DFT results

## Y2SnTe4 (space group C2/m, no. 12)
LDA results
unit-cell volume: 464.5 Å³
number of formula units Z: 2

## Gd3Pd6Si4 (space group Cmmm, no. 65)
r²SCAN results
unit cell volume: 471.1 Å³
number of formula units Z: 2

## Sc3Nb3Rh4In6 (space group Amm2, no. 38)
GAM results
unit cell volume: 622.7 Å³
number of formula units Z: 2

## Dy4CoAl (space group F-43m, no. 216)
r²SCAN results
conventional cell volume: 2314 Å³
number of atoms in the cell: 96
volume per atom: 24.10 Å³

## Hf7Ir (space group I4/mmm, no. 139)
GGA-PBEsol results
volume of the unit cell (Z = 2): 319.6 Å³

## Hf2Co2Ag (space group P4/mbm, no. 127)
GGA-PBEsol results
cell volume V: 154.9 Å³
number of atoms in the cell: 10

## CsNa2As (space group Fm-3m, no. 225)
r²SCAN results
cell volume V: 456.2 Å³
number of formula units Z: 4

## Mg2CdZn5Se8 (space group R3m)
GGA-PBE results
cell volume V (hexagonal axes, 48 atoms): 1208 Å³

## CoPt2Sn4 (space group R-3m, no. 166)
r²SCAN results
cell volume V (hexagonal axes): 431.1 Å³
number of formula units Z: 3

## hexagonal tungsten disilicide (space group P6222, no. 180)
PET-MAD-S 1.6+D3(BJ) (machine-learned potential) results
conventional cell volume: 117.5 Å³
number of formula units Z: 3

## SbTaC2 (space group R3m, no. 160)
PBE+D3(BJ) results
unit cell volume (hexagonal axes, 12 atoms): 217.3 Å³
volume per atom: 18.11 Å³

## Ag8O3F (space group P-3m1, no. 164)
BLYP results
unit-cell volume: 191.2 Å³
number of atoms in the cell: 12

## SnTeS4 (space group P2/m)
r²SCAN+rVV10 results
unit cell volume: 143.5 Å³
number of formula units Z: 1
volume per atom: 23.92 Å³

## BaBiF6 (space group R-3m, no. 166)
GGA-PBEsol results
cell volume V (hexagonal axes): 385.6 Å³
number of formula units Z: 3

## Ca4PSe2Cl (space group I4/mmm, no. 139)
HSE results
unit cell volume: 411.9 Å³
number of atoms in the cell: 16

## PbCdS2O6 (space group Pm, no. 6)
LDA results
unit cell volume: 125.9 Å³
number of atoms in the cell: 10

## Zn2Ga2S5 (space group P63/mmc, no. 194)
rev-vdW-DF2 results
unit-cell volume (18 atoms): 352.7 Å³

## Sc2CrZrGe4Se12 (space group C2, no. 5)
r²SCAN+rVV10 results
unit cell volume: 991.6 Å³
number of formula units Z: 2

## Al3BP4 (space group Pmm2, no. 25)
SCAN results
cell volume (Z = 1): 144.1 Å³
volume per atom: 18.01 Å³

## Na3Hg2In3Te8 (space group P-4)
HSE results
unit cell volume: 601.9 Å³
number of atoms in the cell: 16

## IrPt6AuSi4 (space group P-43m, no. 215)
r²SCAN results
cell volume V (12 atoms): 186.5 Å³

## ordered GeSe0.5S0.5 (space group P-6, no. 174)
HSE results
unit cell volume: 382.9 Å³
number of atoms in the cell: 12

## K3Gd3O5NH (space group C2/m, no. 12)
HSE results
volume of the unit cell (Z = 12): 2477 Å³

## tolovkite (IrSbS) (space group P213)
r²SCAN+rVV10 results
cell volume V: 221.8 Å³
number of atoms in the cell: 12

## ZrZn (space group Pm-3m, no. 221)
LDA+SOC results
volume of the unit cell (2 atoms): 34.78 Å³

## Cs4KCuO2S (space group P4/mmm, no. 123)
GGA-PBEsol results
conventional cell volume (Z = 1): 294.1 Å³

## cesium chromium tribromide (space group I4/mcm, no. 140)
r²SCAN+U+rVV10 results
conventional cell volume: 602.0 Å³
number of formula units Z: 4

## CsCl-type nickel monoaluminide
r²SCAN0 results
unit cell volume (Z = 1): 23.04 Å³

## Ti4RuAu (space group P4/mmm, no. 123)
SevenNet-0 (machine-learned potential) results
cell volume V: 98.54 Å³
number of atoms in the cell: 6

## Ni5SnAs2 (space group Immm, no. 71)
HSE results
volume of the unit cell (Z = 2): 213.3 Å³

## Cu2MgHfTe4 (space group P-42m, no. 111)
r²SCAN+rVV10 results
unit cell volume: 234.4 Å³
number of atoms in the cell: 8

## RbMgAgTe2 (space group I-4m2)
PBEsol+D3(BJ) results
volume of the conventional unit cell (Z = 2): 285.8 Å³
volume per atom: 28.58 Å³